DFT results

| formula | space group | theory | result |
|---|---|---|---|
| In7SnSr2 | P-4m2, #115 | DFT-r2SCAN | energy above hull 26 meV/atom; cohesive energy 2.74 eV/atom; states at Fermi level 0.25 per eV per atom; unenhanced Sommerfeld coefficient 6.0 mJ/(mol K²); density 6.13 g/cm³; formation energy with spin-orbit coupling -0.380 eV/atom |
| LaPd2ScSn2 | P-3m1, #164 | DFT-r2SCAN | energy above hull 0.0 meV/atom; cohesive energy 4.74 eV/atom; states at Fermi level 0.35 per eV per atom; unenhanced Sommerfeld coefficient 4.98 mJ/(mol K²); density 7.75 g/cm³; formation energy with spin-orbit coupling -0.959 eV/atom |
| ScPd6In8 | R-3 | DFT-r2SCAN | energy above hull 5 meV/atom; cohesive energy 3.80 eV/atom; states at Fermi level 0.27 per eV per atom; unenhanced Sommerfeld coefficient 9.6 mJ/(mol K²); density 8.87 g/cm³ |
| FeRhV2 | Pmma, #51 | DFT-r2SCAN | energy above hull 124 meV/atom; cohesive energy 5.05 eV/atom; states at Fermi level 0.83 per eV per atom; unenhanced Sommerfeld coefficient 7.84 mJ/(mol K²); density 8.16 g/cm³ |
| C3Ga3Mo4Y2 | C2/c, #15 | DFT-r2SCAN | energy above hull 0.0 meV/atom; cohesive energy 5.62 eV/atom; states at Fermi level 0.42 per eV per atom; unenhanced Sommerfeld coefficient 11.8 mJ/(mol K²); density 7.53 g/cm³ |
| CsF7Hg2 | Cmmm, #65 | r2SCAN+rVV10 | energy above hull 35 meV/atom; cohesive energy 2.52 eV/atom; states at Fermi level 0.26 per eV per atom; unenhanced Sommerfeld coefficient 6.2 mJ/(mol K²); density 6.20 g/cm³; formation energy with spin-orbit coupling -1.682 eV/atom |
| As2GdNi4 | P4_2/mnm, #136 | DFT-r2SCAN | energy above hull 15 meV/atom; cohesive energy 4.68 eV/atom; states at Fermi level 0.73 per eV per atom; unenhanced Sommerfeld coefficient 12.04 mJ/(mol K²); density 9.17 g/cm³ |
| Cu2IrY8 | C2/m, #12 | DFT-r2SCAN | energy above hull 35 meV/atom; cohesive energy 4.62 eV/atom; states at Fermi level 0.66 per eV per atom; unenhanced Sommerfeld coefficient 17.1 mJ/(mol K²); density 6.02 g/cm³; formation energy with spin-orbit coupling -0.269 eV/atom |
| CuIr2La2 | C2/c, #15 | DFT-r2SCAN | energy above hull 46 meV/atom; cohesive energy 5.80 eV/atom; states at Fermi level 0.57 per eV per atom; unenhanced Sommerfeld coefficient 6.70 mJ/(mol K²); density 11.19 g/cm³; formation energy with spin-orbit coupling -0.588 eV/atom |
| AgGe3Zr5 | P6_3/mcm, #193 | DFT-r2SCAN | energy above hull 100 meV/atom; cohesive energy 5.45 eV/atom; states at Fermi level 0.38 per eV per atom; unenhanced Sommerfeld coefficient 8.19 mJ/(mol K²); density 7.49 g/cm³ |
| Mn6Ta7 | R-3m, #166 | DFT-r2SCAN | energy above hull 47 meV/atom; cohesive energy 5.85 eV/atom; states at Fermi level 0.82 per eV per atom; unenhanced Sommerfeld coefficient 25.2 mJ/(mol K²); density 13.27 g/cm³; formation energy with spin-orbit coupling -0.083 eV/atom |
| Ni8Ga | I4/mmm | DFT-r2SCAN | energy above hull 25 meV/atom; cohesive energy 4.55 eV/atom; states at Fermi level 0.91 per eV per atom; unenhanced Sommerfeld coefficient 19.26 mJ/(mol K²); density 9.26 g/cm³ |
| CuTe2Zn | I-42d, #122 | r2SCAN+rVV10 | energy above hull 51 meV/atom; cohesive energy 2.96 eV/atom; states at Fermi level 0.63 per eV per atom; unenhanced Sommerfeld coefficient 5.96 mJ/(mol K²); density 6.09 g/cm³; formation energy with spin-orbit coupling -0.250 eV/atom |
| Al3Ti4Zn | P4/mmm, #123 | DFT-r2SCAN | energy above hull 0.0 meV/atom; cohesive energy 4.27 eV/atom; states at Fermi level 0.58 per eV per atom; unenhanced Sommerfeld coefficient 10.96 mJ/(mol K²); density 4.40 g/cm³ |
| Ga2RuSc6 | P-62m, #189 | DFT-r2SCAN | energy above hull 35 meV/atom; cohesive energy 4.51 eV/atom; states at Fermi level 0.69 per eV per atom; unenhanced Sommerfeld coefficient 14.67 mJ/(mol K²); density 4.54 g/cm³ |
| Ca7As3N2 | Cmmm | r2SCAN+rVV10 | energy above hull 110 meV/atom; cohesive energy 4.07 eV/atom; states at Fermi level 0.39 per eV per atom; unenhanced Sommerfeld coefficient 10.9 mJ/(mol K²); density 3.38 g/cm³ |